compound  space group  functional  theoretical band gap [eV]
TlCa2AcTe4  P2/m  HSE06  1.09